We ran r2SCAN with the coupling to phonons on N3Y2Zr2 (space group C2/m, No. 12) and found that its linear specific heat coefficient γel (r2SCAN, incl. any SOC correction) is 7.37 mJ/(mol K²).